Calculations on A15 Ta3Au with SCAN+rVV10 yield a unit-cell volume of 136.9 Å³, a number of formula units Z of 2 and a volume per atom of 17.11 Å³.
Calculations on monoclinic ZrOF [#14] with r²SCAN+D4 yield a unit-cell volume (Z = 4) of 163.2 Å³.
With HSE, we obtain for orthorhombic MgCd2ZnO4 [#74] a unit-cell volume (32 atoms) of 360.3 Å³.
With r²SCAN, we obtain for monoclinic Tl2SnF4 [#11] a unit-cell volume (Z = 2) of 285.0 Å³.
Calculations on KBi(SeO4)2 [R-3] with r²SCAN yield a unit-cell volume (hexagonal axes) of 561.6 Å³ and a number of atoms in the cell of 36.
With r²SCAN, we obtain for cubic Mg3Sb2 [#224] a unit-cell volume (Z = 2) of 290.0 Å³.
With PET-OMat-S (machine-learned potential), we obtain for trigonal Fe5In [#164] a unit-cell volume (6 atoms) of 78.50 Å³.
With PBE+D3(BJ), we obtain for hexagonal WSeTe [#186] a unit-cell volume of 131.5 Å³ and a number of formula units Z of 2.